First-principles data

Calculations on ZnBeSe<sub>2</sub> in Cm, no. 8 with r2SCAN (remark: signs depend on the cell's orientation) yield a piezo coefficient d11 of -0.7 pC/N, a piezo coefficient d12 of 0.3 pC/N, a piezo coefficient d13 of 0.5 pC/N, a piezo coefficient d15 of -0.6 pC/N, a piezo coefficient d24 of 2.1 pC/N and a piezo coefficient d26 of 1.4 pC/N.
Calculations on HgCdTe<sub>2</sub> in Cm, no. 8 with r2SCAN+rVV10 and r2SCAN (remark: signs depend on the cell's orientation) yield a piezo coefficient d11 of 0.5 pC/N, a piezo coefficient d12 of -2.4 pC/N, a piezo coefficient d13 of 0.7 pC/N, a piezo coefficient d15 of 4.7 pC/N, a piezo coefficient d24 of -2.8 pC/N and a piezo coefficient d26 of -7.5 pC/N.
With r2SCAN, we obtain for Cu<sub>3</sub>TeS<sub>3</sub>F in R3m, no. 160 (remark: signs depend on the cell's orientation) a piezo coefficient d15 of 19.9 pC/N, a piezo coefficient d22 of -0.5 pC/N, a piezo coefficient d31 of 0.3 pC/N and a piezo coefficient d33 of 1.1 pC/N.
Calculations on YInSe2 in R3m with r2SCAN+rVV10 and r2SCAN (remark: signs depend on the cell's orientation) yield a piezo coefficient d15 of 15.4 pC/N, a piezo coefficient d22 of -6.2 pC/N, a piezo coefficient d31 of 6.7 pC/N and a piezo coefficient d33 of 2.1 pC/N.